Crystal  Symmetry  System  Method  Remark  Result
Mg2ZnO3  Cmc21, no. 36  magnesium self-interstitial, at the defect's most favorable μ limit  r2SCAN with HSE06 band edges  further charges may be stable  defect formation energy at mid-gap 1.95 eV
monoclinic ZrO2  P21/c, no. 14  substitutional calcium impurity at the zirconium site next to a substitutional chlorine impurity at the oxygen site  DFT-HSE06  -  binding energy (positive means attraction) for (Ca_Zr-Cl_O)′ formed from Ca_Zr′′ + Cl_O• 0.95 eV; binding energy (positive means attraction) for (Ca_Zr-Cl_O)′′ formed from Ca_Zr′′ + Cl_O× 0.75 eV
spinel Hf3N4  -  absolute temperature 300 K  DFT-r2SCAN  -  frequency at which the normalised accumulated lattice thermal conductivity for 100 nm crystallites reaches 50% 90 1/cm; frequency at which the normalised accumulated lattice thermal conductivity for 100 nm crystallites reaches 90% 262 1/cm
Sr3Te2S  P-3m1  start: r²SCAN  GW (G₀W₀@r2SCAN)  -  theoretical band gap 3.25 eV
LaAuAs  P63/mmc, no. 194  (11-20)-oriented surface, 8.8 Å slab  DFT-PBEsol  -  E_vac − EF 3.92 eV
Na5GaF8  Cmmm, no. 65  -  DFT-r2SCAN  -  ΔHf -2.97 eV atom⁻¹
YAgTe2  R-3m, no. 166  -  r2SCAN+rVV10 shifted to the HSE06 gap  -  ordinary-ray index of refraction at a wavelength of 589 nm 2.80; refractive index n in the crystallographic c direction at λ = 589 nm 3.02
GeSi3  P-4m2, no. 115  (100)-oriented surface, 2 Si termination above GeSi, from the bulk band edges  DFT-HSE06  -  surface electron affinity χ 4.49 eV
C14H14Cu2I2N4  C2/c, no. 15  -  r2SCAN+rVV10  -  energy above the ground-state hull 231 meV/atom; cohesive energy Ec 4.77 eV atom⁻¹; density ρ 2.42 g/cm3; ΔEf with SOC -0.015 eV atom⁻¹
RhIrGaAl  F-43m, no. 216  -  DFT-r2SCAN  -  elastic tensor component C11 309 GPa; elastic tensor component C12 195 GPa; elastic tensor component C44 113 GPa
Nb2Co4Al3  P-3m1  -  SevenNet-l3i5 (machine-learned potential)  -  stiffness matrix element C11 275.8 GPa; stiffness matrix element C12 151.7 GPa; stiffness matrix element C13 130.0 GPa; stiffness matrix element C33 318.9 GPa; stiffness matrix element C44 25.15 GPa
Nd2MoO4(SeO3)2  P-1, no. 2  absolute temperature 300 K  DFT-r2SCAN  -  κL along a in a single 100 nm grain 2.1 W/m-K; κL ∥ b (within one 100 nm grain) 2.2 W/m-K; c-axis lattice thermal conductivity of a single 100 nm grain 1.6 W/m-K
LaAu4Sn12  Im-3, no. 204  -  DFT-r2SCAN  -  shear modulus μ 28.1 GPa; modulus of elasticity 74.6 GPa; Poisson's ratio 0.33; density ρ 8.81 g/cm3; K 72.7 GPa; universal anisotropy factor AU 0.13
Ag8Zn2Ga  C2/m, no. 12  -  DFT-r2SCAN  -  ΔHf -0.01 eV atom⁻¹
AlN(10-10) [P63mc] covered by Mo3Si(100) [Pm-3n]  -  -  r2SCAN+rVV10 with HSE06 band edges  this method failed a lab check: a barrier's change between two metals on one substrate  n-SBH 2.56 eV; p-SBH 3.08 eV
Rb3NaMn2Br9  P-3m1, no. 164  -  r2SCAN+U+rVV10  -  ΔHf -1.54 eV atom⁻¹
In2GeSe  I-42d, no. 122  selenium-on-germanium antisite  r2SCAN+rVV10 with HSE06 band edges  further charges may be stable  (2+/+) defect level above the top of the valence band 0.48 eV; (2+/+) defect level below the bottom of the conduction band 0.01 eV; (+/0) defect level above the top of the valence band 0.48 eV; (+/0) defect level below the bottom of the conduction band 0.00 eV
Cs3MgBr6  Cmc21, no. 36  -  r2SCAN+rVV10  -  Br 4p partial density of states at the Fermi level per eV per Br atom 0.075
Fe2RhO6  P42/mnm, no. 136  -  r2SCAN+U  -  shear modulus μ 88.3 GPa; modulus of elasticity 231 GPa; Poisson's ratio 0.31; density ρ 5.64 g/cm3; K 200 GPa; universal anisotropy factor AU 1.6
Fm-3m Cu(111) on Fd-3m C(111)  -  -  r2SCAN+rVV10  -  d_min (film–substrate) 2.03 Å
GeAs2O4  P21/c, no. 14  substitutional chlorine impurity at the oxygen site, Wyckoff 4e, x = 0.46, y = 0.11, z = 0.75  r2SCAN with HSE06 band edges  further charges may be stable  zero-phonon energy for hole capture at a centre of charge -1 2.03 eV; classical hole capture barrier (q = -1) 0.03 eV
film of Cu(110) [Fm-3m] on CaSO4(001) [Cmcm], lattice match 3  -  -  r2SCAN+rVV10  this method failed a lab check: work of separation  work of separation (WoS) 0.517 J/m^2
Fe2MoO4  C2/m, no. 12  absolute temperature 600 K  r2SCAN+U  -  frequency at which the normalised accumulated lattice thermal conductivity for 100 nm crystallites reaches 50% 90 1/cm; frequency at which the normalised accumulated lattice thermal conductivity for 100 nm crystallites reaches 90% 192 1/cm
Y2Ir2Cu  Immm  -  DFT-r2SCAN  -  DOS at the Fermi level 0.56 per eV per atom
tau-boride Zr2Co21B6  -  double counting: fixed, kelvin: 300  r2SCAN+DMFT at 300 K with a fixed double counting, paramagnetic  -  energy gap from paramagnetic DMFT 0.0 eV
Ba2IrZn2  C2/m  -  DFT-r2SCAN  metallic, and in good metals electrons carry most of the heat  Pugh's ductility index (B/G) 1.94; compressional wave velocity 2.66 km s⁻¹; transverse sound velocity 1.47 km s⁻¹; average sound velocity 1.64 km s⁻¹; θ_Debye 158 K; minimum lattice thermal conductivity 0.33 W/m-K
PdIn6Sb2  P-62m, no. 189  -  r2SCAN+rVV10  -  CIE L* 89; CIELAB a* (+ red, − green) 1; b* coordinate in CIELAB colour space 1; C* (CIELAB color) 1
Y3ScSb2  Immm, no. 71  -  r2SCAN+rVV10  -  Y 4d partial density of states at the Fermi level per eV per Y atom 1.18; Sc 3d partial density of states at the Fermi level per eV per Sc atom 1.09; Sb 5s partial density of states at the Fermi level per eV per Sb atom 0.009; Sb 5p partial density of states at the Fermi level per eV per Sb atom 0.071
melt-quenched amorphous 33.3Ga2O3-40SiO2-26.7WO3 (mol%)  -  -  r2SCAN+rVV10  a learned potential made the glass  density ρ 4.30 g/cm3
Tl2NdSmS4  P2/m  -  r2SCAN+rVV10  -  energy separation ΔE to the next valence band 0.65 eV
kappa-Ga2O3  Pna21, no. 33  -  DFT-r2SCAN  -  maximum squared thickness-shear coupling factor 7.2 %; maximum e31,f of a clamped film 0.85 C/m²; max. energy harvesting FoM 4.5 GPa
C16H11NOS2  P-1, no. 2  -  r2SCAN+rVV10  -  electric field gradient Vzz at O -15.0 ×10²¹ V/m²; EFG asymmetry parameter η at the O site 0.06; modulus of the oxygen nuclear quadrupole coupling e²Qq/h 9.29 MHz; highest-frequency O NQR line 2.79 MHz; electric field gradient Vzz at N -7.92 ×10²¹ V/m²; EFG asymmetry parameter η at the N site 0.45